trigonal CdZn3Se3Te (space group #156), +1.5% [11-20] uniaxial strain, lateral dimensions fixed by DFT (PBEsol) → energy relative to the unstrained cell 1.329 meV/atom, uniaxial stress, positive in tension 1.159 GPa
tetragonal GaAl2P3 (space group #119), (001) biaxial strain, ε = +1% by r2SCAN meta-GGA → energy relative to the unstrained cell 1.703 meV/atom, mean in-plane stress, positive in tension 1.394 GPa
tetragonal magnesium boron nitride (Mg3BN3) (space group #123), +1.2% uniaxial deformation along [110] by rSCAN → energy relative to the unstrained cell 0.622 meV/atom, uniaxial stress, positive in tension 1.684 GPa
tetragonal FePt2Ni (space group #123), +1% biaxial strain in (001), no Poisson relaxation by PET-OMat-S (machine-learned potential) → energy relative to the unstrained cell 3.389 meV/atom, mean in-plane stress, positive in tension 4.019 GPa
monoclinic AlGa2P2Sb (space group #8), +2% biaxial strain in (100), no Poisson relaxation by DFT (PBEsol) → energy relative to the unstrained cell 9.515 meV/atom, mean in-plane stress, positive in tension 3.219 GPa
rhombohedral MgCdZn2S4 (space group #160), +1.5% biaxial strain in (0001), no Poisson relaxation by PET-OMAD-S (machine-learned potential) → energy relative to the unstrained cell 4.270 meV/atom, mean in-plane stress, positive in tension 2.059 GPa
Fe2Pd3Ni3 (space group Pm), +1.5% biaxial strain in the (001) plane by EAM (force field) → energy relative to the unstrained cell 4.431 meV/atom, mean in-plane stress, positive in tension 3.596 GPa
wurtzite indium(III) nitride, +5.4% [1-100]/[11-20] shear strain by r2SCAN meta-GGA → energy relative to the unstrained cell 8.058 meV/atom, shear stress 3.043 GPa
PtP (space group R-3m), -4.5% biaxial strain in the (0001) plane by r2SCAN meta-GGA (remark: doubtful) → energy relative to the unstrained cell 8.272 meV/atom
AlB3N4 (space group P-43m), -1.5% uniaxial strain along [111] by r2SCAN meta-GGA → energy relative to the unstrained cell 3.639 meV/atom, uniaxial stress, positive in tension -10.78 GPa
rhombohedral Ba3NiO4 (space group #167), +1.2% uniaxial deformation along [11-20] by MACE-MPA-0+D3(BJ) (machine-learned potential) → energy relative to the unstrained cell 0.791 meV/atom, uniaxial stress, positive in tension 1.103 GPa
Y4Au3Zn (space group P4/mmm), -3% biaxial strain in the (001) plane by r²SCAN+SOC (remark: doubtful) → energy relative to the unstrained cell 16.42 meV/atom
ZnIn2Se4 (space group P-42m), +1% biaxial strain in the (001) plane by optB88-vdW+U → energy relative to the unstrained cell 0.678 meV/atom, mean in-plane stress, positive in tension 0.448 GPa
trigonal MgSc2GeO6 (space group #164), +1.6% biaxial strain in (0001), no Poisson relaxation by GAM → energy relative to the unstrained cell 4.943 meV/atom, mean in-plane stress, positive in tension 4.164 GPa
SrYScTe4 (space group P2/m), +0.8% biaxial strain in the (001) plane by r2SCAN meta-GGA → energy relative to the unstrained cell 0.992 meV/atom, mean in-plane stress, positive in tension 0.545 GPa
cubic Ba2ZrPbO6 (space group #225), -1% uniaxial deformation along [111] by DFT (PBEsol) → energy relative to the unstrained cell 0.874 meV/atom, uniaxial stress, positive in tension -1.863 GPa